First-principles data

* LiTaIrAl [F-43m], +1.5% biaxial strain in the (001) plane: DFT-PBEsol (remark: without LO-TO splitting) highest optical phonon frequency at Γ 454 cm^-1